formula; space group; case; theory; remark; D(E) averaged from about 0.4 eV below to about 0.4 eV above EF [states/eV per atom]; spin polarization ratio near the Fermi energy [%]; cell spin magnetic moment [μ_B]; largest local magnetic moment (spin contribution) [μ_B]
Mg2VRh5B2; P4/mbm; neutral Rh vacancy (14-fold site), 40-atom cell; GGA-PBEsol; doubtful: a label or description may not fit the structure that was computed; 0.444; 14.57; 1.978; 0.460